Simulation summary

trigonal ZnGeTeO6 (P312) | r²SCAN | total magnetic moment: 0.00 μB/formula unit